First-principles data

Task: estimate the r2SCAN result for Mg3SSe2 (Immm).
Answer: cell volume (Z = 2) 233.1 Å³

Task: estimate the r2SCAN result for SnNi2Hf2 (Pm).
Answer: unit cell volume (Z = 4) 356.4 Å³

Q: What does HSE06+D3(BJ) give for SbO (P-3m1)?
A: The conventional cell volume (Z = 6) is 207.4 Å³ and the volume per atom is 17.28 Å³.

Task: estimate the r2SCAN result for Ga4PdRhSc2 (Amm2).
Answer: unit cell volume (16 atoms) 266.4 Å³

Task: estimate the PBEsol result for Cr4W3Nb2 (P-3m1).
Answer: unit-cell volume 127.1 Å³ and number of atoms in the cell 9

Task: estimate the SOGGA result for Ni3PtLa4 (Pmm2).
Answer: cell volume V (Z = 1) 176.8 Å³

Q: What does PBEsol give for Co6FeMn5 (Cmmm)?
A: The unit cell volume (24 atoms) is 266.3 Å³ and the volume per atom is 11.10 Å³.

Task: estimate the PBE result for Pt2Fe12SiGe (I4/mmm).
Answer: cell volume V 393.3 Å³ and number of atoms in the cell 32